Cu1 O5 Rh1 Sr2 (space group No. 36) was studied in r²SCAN+U, where its electrons per atom (filled shells, Cu 3d) equals 9.2, its band centre from the valence band top (filled shells, Cu 3d) equals -3.69 eV, its electrons per atom (filled shells, Rh 4d) equals 7.1, its band centre from the valence band top (filled shells, Rh 4d) equals -3.18 eV, its electrons per atom (filled shells, O 2p) equals 5.1 and its band centre from the valence band top (filled shells, O 2p) equals -2.89 eV.
TaGa2Ge2 (space group P4mm) was studied in r2SCAN, where its volume equals 19 Å³ per atom.
tetragonal CrB was studied in r2SCAN, where its density of states within about 0.4 eV of the Fermi level equals 0.571 states/eV per atom.
Within r2SCAN, K3 O7 P2 Tl1 (space group No. 20) is found to have a field gradient Vzz (Tl) of 12.4 ×10²¹ V/m², a field gradient's asymmetry (Tl) of 0.75, a field gradient Vzz (P) of 6.52 ×10²¹ V/m² and a field gradient's asymmetry (P) of 0.06.
Fe3 Mn3 Si2 (space group No. 160) was studied in r2SCAN, where its highest phonon frequency equals 364 cm-1, its mean phonon frequency equals 234 cm-1, its Debye temperature of the mean phonon frequency equals 448 K, its widest phonon gap equals 0 cm-1, its zero point energy equals 43.5 meV/atom and its isochoric specific heat at 298 K equals 0.458 J/(g K).
A free-standing 2D crystal of In1 Se3 Sn1 (space group No. 162) (layer count 1) was studied in r²SCAN+D3(BJ), where its cleavage energy equals 0.3 J/m².
Within r²SCAN+rVV10 with HSE06 band edges, a v_Mg center in As2 Ba2 Mg1 (space group No. 36) is found to have a transition level above valence band (-1/-2) of 0.25 eV and a transition level below conduction band (-1/-2) of 1.21 eV.
Within r²SCAN with HSE06 band edges, a N_S center in ordered CuInSe1.5S0.5 (space group No. 5) (growth conditions giving the lowest defect formation energy) is found to have a formation energy with Fermi level at valence band top (charge 0) of 3.05 eV and a formation energy with Fermi level at valence band top (charge -1) of 3.09 eV.
Within r2SCAN, Pb4 Sr1 Y1 (space group No. 119) is found to have a volume of 33 Å³ per atom.
ordered In0.8Al0.2As (space group No. 119) was studied in PET-OMAD-S (machine-learned potential) (remark: without LO-TO splitting), where its highest zone-center phonon equals 337 cm⁻¹.
Au1 La1 Si2 (space group No. 63) was studied in r2SCAN, where its field gradient Vzz (La) equals 3.31 ×10²¹ V/m², its field gradient's asymmetry (La) equals 0.30, its quadrupole coupling size (La) equals 16.5 MHz and its highest NQR line (La) equals 3.50 MHz.
Within HSE06, Be1 P2 (space group No. 14) (under an applied pressure of 10 GPa) is found to have a lattice constant a of 7.914 Å, a lattice constant b of 6.650 Å, a lattice constant c of 6.828 Å, a density of 2.686 g/cm³, a mean distance to the nearest neighbour of 2.064 Å and a shortest distance from Be to its first shell of neighbours of 2.055 Å. Experiment gives Be1 P2 (phase not stated) at ambient pressure a density of 2.49 g/cm³.
Within r2SCAN, Ca4 Hf1 O8 Pt1 (space group No. 10) (ε_biax = -1.5% in the (010) plane) is found to have a median energy of the optical transitions of 8.257 eV, an energy relative to the unstrained cell of 5.472 meV/atom and a mean in-plane stress, positive in tension of -4.308 GPa.
F1 O2 W1 (space group No. 7) was studied in r²SCAN+U, where its bulk over shear modulus equals 1.04, its longitudinal sound speed equals 4.98 km/s, its transverse sound speed equals 3.24 km/s, its mean sound speed equals 3.55 km/s, its Debye temperature equals 433 K and its minimum lattice thermal conductivity equals 1.1 W/(m K).
Within r2SCAN, Ba1 F1 (space group No. 70) is found to have a nearest neighbours (Ba–F) of 2.66 Å.
the V3Si(100) [Pm-3n]/PbSe(100) [Fm-3m] interface was studied in r²SCAN+rVV10, where its shortest distance across equals 2.40 Å.